Simulation summary

Crystal & Symmetry & Theory & Result \\
\hline
thallium aluminum telluride TlAlTe$_2$ & I4/mcm & PET-OMAD-S (machine-learned potential) & cell volume 477.1 Å³; number of atoms in the cell 16 \\
LiCaLuMg$_{13}$Se$_{15}$S & R3m & DFT-r2SCAN & cell volume (hexagonal axes) 2023 Å³; number of formula units Z 3 \\
NbFeAl intermetallic & Imma & DFT-r2SCAN & cell volume (Z = 4) 174.4 Å³ \\
La3OS2 & P-3m1 & DFT-r2SCAN & cell volume (6 atoms) 134.8 Å³; volume per atom 22.46 Å³ \\
BaCuGaP2 & C2/m & DFT-r2SCAN & cell volume (20 atoms) 445.2 Å³ \\
lutetium rhenium oxide Lu$_5$Re$_2$O$_{12}$ & C2/m & DFT-r2SCAN & cell volume (38 atoms) 474.2 Å³ \\
Ag3LaZr2 & P4/mmm & DFT-PBEsol & cell volume 129.4 Å³; number of atoms in the cell 6; volume per atom 21.57 Å³ \\
Ti$_4$Bi$_2$Sb$_5$As & Amm2 & PET-OMat-S (machine-learned potential) & cell volume 530.7 Å³; number of atoms in the cell 24; volume per atom 22.11 Å³ \\
LiTa3O8 & P21/c & vdW-DF-cx & cell volume 547.2 Å³; number of atoms in the cell 48; volume per atom 11.40 Å³ \\
Al2PAs & Cm & PET-OMat-S+D3(BJ) (machine-learned potential) & cell volume (16 atoms) 343.2 Å³ \\
lead thorium oxide Pb$_2$Th$_5$O$_{12}$ & I4/mmm & rev-vdW-DF2 & cell volume (Z = 2) 603.4 Å³ \\
Pt3Cu2 & R-3m & DFT-PBEsol & cell volume (hexagonal axes) 206.5 Å³; number of atoms in the cell 15 \\
Cu$_2$HgGeSe$_3$Te & Cm & PET-MAD-S 1.6 (machine-learned potential) & cell volume 393.3 Å³; number of atoms in the cell 16 \\
yttrium sesquitelluride (Y$_2$Te$_3$) & C2/m & rev-vdW-DF2 & cell volume 688.8 Å³; number of formula units Z 4 \\
Zr$_3$Si$_3$N$_8$ & R-3m & DFT-PBE & cell volume (hexagonal axes) 464.9 Å³; number of atoms in the cell 42; volume per atom 11.07 Å³ \\
E-phase TiNiSi & - & DFT-PBEsol & cell volume 153.6 Å³; number of formula units Z 4; volume per atom 12.80 Å³ \\